Calculated properties

PET-MAD-S 1.6+D3(BJ) (machine-learned potential) gives HgCuAgGeSe4 in I-4 (under biaxial strain of +1% in the (100) plane) a softest optical mode frequency at q = 0 (negative if unstable) of 18.97 1/cm.

r²SCAN gives CaLa2Ir in R-3m a N(E_F) of 0.94 per eV per atom.

r²SCAN predicts that SnY3C in Pm-3m has an intensity reflection coefficient at 450 nm of 37 %, an intensity reflection coefficient at 550 nm of 44 %, an intensity reflection coefficient at 633 nm of 45 % and an intensity reflection coefficient at 650 nm of 45 %.

r2SCAN+rVV10 with HSE06 band edges predicts that the Cd(10-10)–ML phosphorene interface (remark: this method failed a lab check: a barrier's change between two contacts, against spectra) has an n-type Schottky barrier height of 0.290 eV and a p-type Schottky barrier height of 1.23 eV.

r²SCAN predicts that RuLa3Ge2 in Pnma has a ρ of 6.90 g/cc, an E_hull (compound itself excluded from the hull) of 22 meV per atom, an E_coh of 5.09 eV atom⁻¹ and a N(E_F) of 0.57 per eV per atom.

rev-vdW-DF2 predicts that magnesium hexafluorostannate in R-3 has a heat of formation of -3.00 eV atom⁻¹.

r²SCAN predicts that Sn2Ta2ZrHf in I4mm has a Ta–Ta nearest-neighbor distance of 2.87 Å, a Hf–Sn nearest-neighbor distance of 2.90 Å and a Zr–Sn nearest-neighbor distance of 2.91 Å.

r²SCAN gives TiCu2F8 in C2/m a magnetization M of 0.00 Bohr magnetons per atom.

r2SCAN+rVV10 with HSE06 band edges gives vanadium replacing Hf in CdI2-type hafnium disulfide (growth conditions giving the lowest defect formation energy) a formation energy (charge +1, Fermi level at VBM) of 0.59 eV, a formation energy (charge 0, Fermi level at VBM) of 0.83 eV, a formation energy (charge -1, Fermi level at VBM) of 1.58 eV and a formation energy (charge -2, Fermi level at VBM) of 3.20 eV.

r2SCAN+rVV10 with dielectric-dependent hybrid r2SCAN band edges predicts that I-42d AgGaTe2(103) on I-42d CuAlTe2(103), fit 2 (remark: not checked against measurements) has a VBO (AgGaTe2 − CuAlTe2) of 0.07 eV and a CBO (AgGaTe2 − CuAlTe2) of -1.01 eV.

r2SCAN+rVV10 predicts that HgCu2SiTe2Se2 in C2 has a C44 of 34.4 GPa, a C55 of 21.5 GPa, a C66 of 33.9 GPa, a C15 of -11.4 GPa, a C25 of 1.3 GPa and a C35 of 7.7 GPa.

r²SCAN predicts that GaNi2La3 in P2_1/c has a Ni–Ga nearest-neighbor distance of 2.42 Å and a La–Ni nearest-neighbor distance of 2.72 Å.

r²SCAN gives Mo2NbSi6 in C222 (under biaxial strain of -2% in the (001) plane) a softest optical mode frequency at q = 0 (negative if unstable) of 183.7 1/cm.

r2SCAN+rVV10 predicts that RuTlLiCl6 in P312 has an electron effective mass in the ab plane of 37 mₑ.

r²SCAN predicts that PdSrAsO6 in P312 has a u_rms of Sr along c at 298 K of 0.076 Å, a √⟨u_⊥c²⟩ of Sr at 298 K of 0.095 Å, a u_rms of Pd along c at 298 K of 0.073 Å, a √⟨u_⊥c²⟩ of Pd at 298 K of 0.062 Å, a u_rms of As along c at 298 K of 0.078 Å and a √⟨u_⊥c²⟩ of As at 298 K of 0.067 Å.

r²SCAN gives CoFe2MnP2 in Pmc2_1 a Co quadrupolar coupling constant C_Q (absolute value) of 10.9 MHz and a highest Co NQR frequency of 2.33 MHz.

r2SCAN+rVV10 predicts that NpPbK2Cl8 in P2/m has a m_e* of 11.00 mₑ.

r2SCAN+rVV10 gives CdMg3Te4 in P-4m2 an average volume per atom of 33.7 A^3/atom.

r²SCAN gives the SnPdLaGe (010) surface in Cmcm (Sn termination above La) an average surface stress (f_xx + f_yy)/2 (positive in tension) of 1.3 N/m.

r2SCAN+rVV10 predicts that gallium telluride in P-3m1 has a heat of formation of -0.41 eV atom⁻¹. As measured, GaTe (C2/m) has a formation enthalpy of -78 kJ/mol (298 K, calorimetry).

PET-OMat-S (machine-learned potential) gives chalcopyrite zinc tin phosphide a softest optical mode frequency at q = 0 (negative if unstable) of 81.40 1/cm.

r2SCAN+rVV10 predicts that rhombohedral RhF3(0001) with a δ-TaNi3(001) overlayer has a minimum distance across the interface d_min of 1.96 Å and an interface dipole of -1.80 eV.

r2SCAN with spin–orbit coupling predicts that holes in Nb2NiRuSn2 in I-42d (remark: The undoped crystal's own electrons and holes change the coefficient by 10 μV/K or more up to 10¹⁹ per cm³ at 600 K and up to 10²⁰ at 900 K, and the second set's often at heavier doping and lower temperature too. Those values, of which some even have their sign reversed, hang on the gap, and on giving electrons and holes the same relaxation time. HSE06 gives these bands a gap of 0.58 eV) has a thermopower S with 1e+18 carriers/cm³ at 600 K of 109 uV/K, a thermopower S with 1e+19 carriers/cm³ at 600 K of 324 uV/K, a thermopower S with 1e+20 carriers/cm³ at 600 K of 205 uV/K and a thermopower S with 1e+21 carriers/cm³ at 600 K of 154 uV/K.

r²SCAN gives Rh2NbTi3 in P4/mmm a volume-specific absorption cross-section σ_abs/V of a small sphere in H₂O (400–700 nm) of 12 μm²/μm³ and a volume-specific absorption cross-section σ_abs/V of a small sphere in H₂O (700–1350 nm) of 3.9 μm²/μm³.

r²SCAN gives AlAu3Hf in Pm-3m a heat of formation of -0.47 eV atom⁻¹.

r²SCAN gives Y5Si4 in Pnma a first moment of the normalized yttrium partial phonon density of states of 134 1/cm and a first moment of the normalized silicon partial phonon density of states of 243 1/cm.

r2SCAN+rVV10 gives GaCsS3 in P2_1/c (300 K) a frequency below which phonons contribute 50% of κ_L in 100 nm grains of 34 1/cm and a frequency below which phonons contribute 90% of κ_L in 100 nm grains of 129 1/cm.

r²SCAN predicts that FrZnH3 in P21/c has a m_e* of 0.66 mₑ.

r²SCAN gives InAgTi6 in P4/mmm a magnetization M of 0.00 Bohr magnetons per atom.

r²SCAN predicts that Nb3P6TeO24 in R3 has a μ_0M of 0.024 T.

r²SCAN gives Pt4Pd4Sb in I4/mmm (remark: metallic, and in good metals electrons carry most of the heat) a bulk modulus divided by modulus of rigidity of 4.25, a v_l of 4.21 km/s, a transverse elastic wave velocity v_t of 1.78 km/s, a Debye-averaged speed of sound of 2.01 km/s, a Debye temperature of 240 K and a minimum lattice thermal conductivity κ_min of 0.70 W/(m K).

r²SCAN gives Mg2NiIn8 in P4/mmm a heat of formation of -0.08 eV atom⁻¹.